{"formula": "Sr2Mn14In3", "sg": "R-3", "xc": "PBE", "unit cell volume (hexagonal axes, Z = 3) [Å³]": 1011, "volume per atom [Å³]": 17.74}
{"formula": "Na6HF5", "sg": "C2/m", "xc": "r²SCAN", "cell volume V [Å³]": 295.9, "number of atoms in the cell": 24}
{"formula": "Mn2CoB2O6", "sg": "Pnnm, #58", "xc": "PBE+U", "unit-cell volume [Å³]": 231.4, "number of formula units Z": 2}
{"formula": "TiS (titanium monosulfide)", "sg": "P-6m2, #187", "xc": "LDA", "unit-cell volume (Z = 1) [Å³]": 28.20, "volume per atom [Å³]": 14.10}
{"formula": "CaY3O2N2", "sg": "C2/m", "xc": "r²SCAN", "volume of the conventional unit cell (16 atoms) [Å³]": 227.7}
{"formula": "half-Heusler MgPtSb", "xc": "r²SCAN", "cell volume V [Å³]": 248.9, "number of formula units Z": 4, "volume per atom [Å³]": 20.74}
{"formula": "La2C", "sg": "R-3m", "xc": "PET-OMAD-S (machine-learned potential)", "remark": "doubtful: it relaxed to a cell whose proportions differ from the given one's by over 8%", "unit cell volume (hexagonal axes, 9 atoms) [Å³]": 234.0, "volume per atom [Å³]": 26.00}
{"formula": "Pd-Fe-Zn compound Pd3FeZn2", "sg": "P4/mmm, #123", "xc": "MS-B86bl", "unit cell volume (Z = 1) [Å³]": 83.38}